First-principles data

PET-OMAD-S (machine-learned potential) run on bronze-phase TiO2 finished: conventional cell volume (24 atoms) = 283.0 Å³
DFT-PBE run on Nb2 O9 Pb4 (space group P-3m1) finished: unit-cell volume (15 atoms) = 246.5 Å³
r2SCAN+U run on NaLiCu2Si4O12 (space group C2/m) finished: unit cell volume = 453.6 Å³, number of formula units Z = 2, volume per atom = 11.34 Å³
PET-MAD-S 1.6+D3(BJ) (machine-learned potential) run on half-Heusler TiPtGe finished: unit cell volume = 207.4 Å³, number of atoms in the cell = 12
SevenNet-l3i5 (machine-learned potential) run on Al2 Ga1 In1 O6 (space group R3) finished: unit cell volume (hexagonal axes, 30 atoms) = 300.3 Å³
DFT (r2SCAN) run on Al1 As2 In3 P2 (space group Cmm2) finished: unit-cell volume = 409.0 Å³, number of formula units Z = 2
r2SCAN+U run on Fe4 Li8 O11 (space group P1) finished: volume of the conventional unit cell = 211.4 Å³, number of formula units Z = 1
OFR2 run on Al4 As1 P1 Sb2 (space group Amm2) finished: volume of the conventional unit cell (16 atoms) = 401.8 Å³
DFT-PBE run on rutile-type RuO2 finished: unit cell volume (6 atoms) = 64.28 Å³
DFT-PBEsol run on Mg1 O8 Pd4 (space group R-3m) finished: volume of the unit cell (hexagonal axes, 39 atoms) = 483.2 Å³, volume per atom = 12.39 Å³
PET-MAD-S 1.6 (machine-learned potential) run on Bi2 O8 Ti1 W1 (space group C2) finished: unit-cell volume (Z = 2) = 308.3 Å³
PET-MAD-S 1.6+D3(BJ) (machine-learned potential) run on double perovskite Ba2YNbO6 finished: unit cell volume = 599.4 Å³, number of atoms in the cell = 40, volume per atom = 14.99 Å³
PBE+D3(BJ) run on Sb3 Sc1 Se2 Te4 (space group Pm) finished: volume of the unit cell (Z = 1) = 289.7 Å³
PBE+U run on Ba1 Fe1 Na1 O3 (space group Cmce) finished: unit cell volume = 854.4 Å³, number of formula units Z = 8
DFT (r2SCAN) run on Co2 Ge1 (space group Pnma) finished: volume of the conventional unit cell (Z = 4) = 136.1 Å³, volume per atom = 11.34 Å³
HSE12 run on La1 Ni2 Sb2 (space group I4/mmm) finished: unit cell volume (Z = 2) = 200.7 Å³, volume per atom = 20.07 Å³
DFT (r2SCAN) run on Ag2 Hg1 S2 Se1 Te1 Zr1 (space group P1) finished: conventional cell volume = 220.5 Å³, number of formula units Z = 1
DFT (LDA) run on Cs5 P2 Rb1 (space group P3m1) finished: cell volume (8 atoms) = 318.1 Å³, volume per atom = 39.76 Å³
r2SCAN+rVV10 run on Cd2 Ga1 Na1 Te4 (space group I-42m) finished: unit cell volume = 545.1 Å³, number of formula units Z = 2, volume per atom = 34.07 Å³
DFT (r2SCAN) run on Hf2 Rh3 Y1 (space group P4/mmm) finished: unit-cell volume (Z = 1) = 109.4 Å³
DFT (r2SCAN) run on K1 Na1 O6 Ta2 (space group I4/mmm) finished: unit cell volume = 499.6 Å³, number of atoms in the cell = 40
DFT (r2SCAN) run on Li2 Ra1 Se4 Si1 (space group I-42m) finished: volume of the conventional unit cell = 421.1 Å³, number of formula units Z = 2
revPBE+D3 run on Bi1 O9 Sm1 W2 (space group Pnma) finished: cell volume (52 atoms) = 745.2 Å³
r2SCAN+rVV10 run on Bi1 S3 Sb1 (space group Pnma) finished: volume of the unit cell (20 atoms) = 531.8 Å³
r2SCAN+rVV10 run on Pt1 Ta1 Te5 (space group Cmcm) finished: volume of the conventional unit cell (Z = 4) = 790.2 Å³
DFT (LDA) run on Cd1 Mg2 O5 Zn2 (space group R3m) finished: cell volume V (hexagonal axes, 30 atoms) = 366.7 Å³
DFT-PBE run on Co3 P2 Sc1 (space group P6/mmm) finished: unit-cell volume = 74.56 Å³, number of atoms in the cell = 6
hybrid DFT (HSE06) run on Ag4 Cu1 Pd1 (space group C2/m) finished: unit-cell volume = 196.0 Å³, number of formula units Z = 2
PET-OMat-S (machine-learned potential) run on Cd1 Mg1 Pb2 Se6 Sn2 (space group C2) finished: unit cell volume = 645.6 Å³, number of formula units Z = 2
DFT (r2SCAN) run on Al1 Au1 Be1 (space group F-43m) finished: unit-cell volume (12 atoms) = 193.0 Å³
rev-vdW-DF2 run on C1 Ge1 Si3 (space group R3m) finished: cell volume (hexagonal axes, 30 atoms) = 510.7 Å³
DFT (r2SCAN) run on Al1 Ga2 P3 (space group C222_1) finished: unit cell volume = 488.7 Å³, number of atoms in the cell = 24